{"compound": "BaPb2AtF5", "space_group": "P4/nmm, no. 129", "method": "DFT-r2SCAN", "computed band gap [eV]": 2.79}
{"compound": "NiPt2", "space_group": "I4/mmm, no. 139", "method": "DFT-r2SCAN", "shear modulus [GPa]": 97.5, "Young's modulus [GPa]": 259, "Poisson ratio": 0.33, "density [g/cm³]": 17.9, "hydrostatic bulk modulus [GPa]": 247, "universal anisotropy index": 0.44}
{"compound": "NaRhGeO4", "space_group": "P21/m", "method": "DFT-r2SCAN", "formation energy [eV/atom]": -1.59}
{"compound": "GdNiAl4", "space_group": "Cmcm", "method": "DFT-r2SCAN", "remark": "metallic, and in good metals electrons carry most of the heat", "electronic thermal conductivity by Wiedemann Franz at 300 K (PBEsol) [W/(m K)]": 35, "bulk over shear modulus": 1.47, "longitudinal sound speed [km/s]": 5.96, "transverse sound speed [km/s]": 3.56, "mean sound speed [km/s]": 3.94, "Debye temperature [K]": 454, "minimum lattice thermal conductivity [W/(m K)]": 1.1}
{"compound": "SrCa2Au", "space_group": "Pnma, no. 62", "method": "DFT-r2SCAN", "remark": "elastically unstable", "density [g/cm³]": 4.30}
{"compound": "NaInSe2", "space_group": "R-3m, no. 166", "method": "GW (G0W0 from r2SCAN)", "computed least direct gap [eV]": 2.46, "quasiparticle weight at valence top": 0.76, "quasiparticle weight at conduction bottom": 0.80, "computed band gap with spin-orbit coupling [eV]": 2.23, "computed least direct gap with spin-orbit coupling [eV]": 2.34}
{"compound": "YHIBr", "space_group": "R3m, no. 160", "method": "r2SCAN+rVV10", "electron density of states mass [m_e]": 4.6, "effective density of conduction states at 300 K [per cm³]": 2.4e+20, "distance to the next conduction band [eV]": 0.36, "hole mass [m_e]": 1.0, "hole density of states mass [m_e]": 2.3, "effective density of valence states at 300 K [per cm³]": 8.8e+19}
{"compound": "Bi2Si3O9", "space_group": "P63/m, no. 176", "system": "Bi vacancy", "method": "r2SCAN with HSE06 band edges", "remark": "further charges may be stable", "transition level above valence band (+1/-1) [eV]": 0.60, "transition level below conduction band (+1/-1) [eV]": 4.49, "transition level above valence band (-2/-3) [eV]": 2.24, "transition level below conduction band (-2/-3) [eV]": 2.85}